Computed values

ilmenite-type LiNbO3 (space group R-3), Li vacancy, in the growth that favours it most by r²SCAN with HSE06 band edges -> formation energy with Fermi level at valence band top (charge +2) 0.61 eV, formation energy with Fermi level at valence band top (charge -1) 3.93 eV
KTl2ZnF5 (space group Immm) by r2SCAN meta-GGA -> formation energy -2.37 eV/atom
LiCo(CO3)2·4H2O (space group Cc) by r²SCAN+U+rVV10 -> field gradient Vzz (Li) 0.044 ×10²¹ V/m², field gradient's asymmetry (Li) 0.81, quadrupole coupling size (Li) 0.042 MHz, highest NQR line (Li) 0.023 MHz, field gradient Vzz (Co) 1.20 ×10²¹ V/m², field gradient's asymmetry (Co) 0.65
film of HfO2(011) (Pbca) on rhombohedral CaCO3(10-11) by r²SCAN+rVV10 with HSE06 band edges -> valence offset (film less substrate) -0.05 eV, conduction offset (film less substrate) -1.17 eV
Mg5Bi2Sb8 (space group I4_122), temperature: 900, bands: hse06 by Boltzmann transport at a constant relaxation time (r²SCAN's bands fitted to HSE06's, with spin-orbit coupling) -> Seebeck coefficient without doping at 900 K -286 μV/K
germanium monoxide (GeO) (space group Pca2_1), Li_Ge center, in the growth that favours it most by r²SCAN+rVV10 with HSE06 band edges -> formation energy with Fermi level in mid gap -0.01 eV
zincblende gallium arsenide, (Mg_Ga–In_Ga) defect complex by HSE06 hybrid DFT (remark: shallow levels aren't counted) -> only stable charge -1 e
Ti4Si3Ge (space group Cmmm) by PET-MAD-S 1.6 (machine-learned potential) -> lowest optical phonon at the zone centre (negative if imaginary) 102.3 cm⁻¹
La2Pt3AuAl4 (space group P-4m2) by r2SCAN meta-GGA -> colour CIELAB (L*) 79, colour CIELAB (a*) 4, colour CIELAB (b*) 4, colour CIELAB (C*) 5
Mg3CdO4 (space group Pmn2_1), (110) surface plane, outermost layer CdO, subsurface MgO, from the bulk band edges by HSE06 hybrid DFT -> surface electron affinity 2.92 eV
CaGa2As2 (space group P6_3/mmc), V_As center, in the growth that favours it most by r²SCAN with HSE06 band edges -> formation energy with Fermi level at valence band top (charge -3) 2.73 eV
Rb2Cu2TiS4 (space group P4_2/mcm), Ti_Cu center, in the growth that favours it most by r²SCAN with HSE06 band edges -> formation energy with Fermi level at valence band top (charge +3) 0.02 eV, formation energy with Fermi level at valence band top (charge +2) -0.31 eV, formation energy with Fermi level at valence band top (charge +1) -0.13 eV, formation energy with Fermi level at valence band top (charge 0) 1.48 eV, formation energy with Fermi level at valence band top (charge -1) 4.10 eV
Na3MnTi2Te6 (space group C2/m) by r²SCAN+rVV10 -> formation energy -0.90 eV/atom
Ca2In5Sn5 (space group P-1) by r2SCAN meta-GGA -> states at Fermi level with spin-orbit coupling 0.44 per eV per atom
La2ZnMnO6 (space group C2/m) by HSE06 hybrid DFT -> electronic permittivity 5.31, refractive index 2.30, birefringence 0.045, reflectance below the gap 0.156, electronic polarisability 16.6 Å³ per formula unit
orthorhombic Gd3GaO6(110) on rhombohedral RbTmS2(0001) by r²SCAN+rVV10 -> work of separation 0.567 J/m², shortest distance across 2.68 Å, interface dipole 1.04 eV